DFT results

Crystal, Symmetry, Theory, Remark, Magnetic moment [μB per formula unit]
W2TeSeS2, "Cm, #8", r²SCAN+rVV10, -, 0.00
TiNb4Se2S2, "C2/m, #12", r²SCAN, -, 0.00
Sr2IrH5, "P4/nmm, #129", r²SCAN, -, 0.00
Sc2CrNi9, "P4/mmm, #123", vdW-DF2, another spin order may be lower, 1.06
InRe4C14O14I3, "P-1, #2", r²SCAN+rVV10, -, 0.00
Cr4Ge3F24, "R-3, #148", r²SCAN+U+rVV10, -, 6.00
PbGeF8, "Cmmm, #65", r²SCAN, -, 0.00
Na2HfGeO5, "P2_1/c, #14", r²SCAN+rVV10, -, 0.00